Computed values

Tl3DyTm2Se6 (C2/m) by r²SCAN+rVV10 (remark: 4f levels left out) → energy above hull (E$_{hull}$) 0.0 meV/atom, D$_{calc}$ 7.87 g/cc, formation energy E$_f$ calculated with spin–orbit coupling (SOC) -1.567 eV atom⁻¹
Tl$_3$Y$_2$CrSe$_6$ (No. 12) by r²SCAN+rVV10 → energy above hull (E$_{hull}$) 42 meV/atom, E$_{coh}$ 4.25 eV atom⁻¹, D$_{calc}$ 6.82 g/cc, formation energy E$_f$ calculated with spin–orbit coupling (SOC) -1.234 eV atom⁻¹